DFT results

| compound | space group | system | theory | remark | result |
|---|---|---|---|---|---|
| Ba2BiSbO6 | C2/m | O vacancy, site 4i at 0.27 0 0.21, in the growth that favours it most | r2SCAN with HSE06 band edges | - | formation energy in the +2 charge state with the Fermi level at the valence band maximum -1.55 eV; formation energy in the +1 charge state with the Fermi level at the valence band maximum 0.06 eV; formation energy in the 0 charge state with the Fermi level at the valence band maximum 1.38 eV; formation energy in the -1 charge state with the Fermi level at the valence band maximum 4.06 eV; formation energy in the -2 charge state with the Fermi level at the valence band maximum 6.80 eV |
| CuAlSeS | I212121 | F on S's site, in the growth that favours it most | r2SCAN with HSE06 band edges | - | formation energy in the +1 charge state with the Fermi level at the valence band maximum 0.68 eV; formation energy in the 0 charge state with the Fermi level at the valence band maximum 2.80 eV; formation energy in the -1 charge state with the Fermi level at the valence band maximum 4.55 eV |
| luzonite-type In<sub>0.25</sub>Ga<sub>0.75</sub>P | - | missing In atom, at the allowed chemical potentials that minimize its formation energy | r2SCAN with HSE06 band edges | further charges may be stable | formation energy in the +3 charge state with the Fermi level at the valence band maximum 1.47 eV; formation energy in the +2 charge state with the Fermi level at the valence band maximum 2.06 eV; formation energy in the +1 charge state with the Fermi level at the valence band maximum 2.61 eV; formation energy in the 0 charge state with the Fermi level at the valence band maximum 3.74 eV; formation energy in the -1 charge state with the Fermi level at the valence band maximum 4.32 eV; formation energy in the -2 charge state with the Fermi level at the valence band maximum 5.20 eV |
| CuGeLa<sub>3</sub>Se<sub>7</sub> | P6<sub>3</sub> | substitutional Sb impurity at the Ge site, at the allowed chemical potentials that minimize its formation energy | r2SCAN+rVV10 with HSE06 band edges | - | formation energy in the +1 charge state with the Fermi level at the valence band maximum -0.43 eV; formation energy in the 0 charge state with the Fermi level at the valence band maximum 0.69 eV; formation energy in the -1 charge state with the Fermi level at the valence band maximum 2.04 eV |
| zinc-blende mercury sulfide | - | interstitial S, at the allowed chemical potentials that minimize its formation energy | r2SCAN+rVV10 with HSE06 band edges | further charges may be stable | formation energy in the 0 charge state with the Fermi level at the valence band maximum 1.04 eV |
| B<sub>2</sub>BiO<sub>6</sub>Sc | R-3 | substitutional Sn impurity at the Bi site, at the allowed chemical potentials that minimize its formation energy | r2SCAN with HSE06 band edges | - | formation energy in the +1 charge state with the Fermi level at the valence band maximum -1.27 eV; formation energy in the 0 charge state with the Fermi level at the valence band maximum 1.82 eV; formation energy in the -1 charge state with the Fermi level at the valence band maximum 4.20 eV |
| BaLa2ZnS5 | I4/mcm | Zn vacancy, in the growth that favours it most | r2SCAN with HSE06 band edges | - | formation energy in the +2 charge state with the Fermi level at the valence band maximum 0.11 eV; formation energy in the +1 charge state with the Fermi level at the valence band maximum 0.95 eV; formation energy in the 0 charge state with the Fermi level at the valence band maximum 1.23 eV; formation energy in the -2 charge state with the Fermi level at the valence band maximum 2.89 eV |
| pyrite-type SnO2 | Pa-3 | Ga on Sn's site, in the growth that favours it most | r2SCAN with HSE06 band edges | - | formation energy in the +2 charge state with the Fermi level at the valence band maximum 0.61 eV; formation energy in the +1 charge state with the Fermi level at the valence band maximum 1.49 eV; formation energy in the 0 charge state with the Fermi level at the valence band maximum 2.43 eV; formation energy in the -1 charge state with the Fermi level at the valence band maximum 3.42 eV |